IrOF₄ in I4/m / r²SCAN+D4 / energy of formation -1.4 eV per atom
Rb2Au7 in P-3m1 / r2SCAN / energy of formation -0.1 eV per atom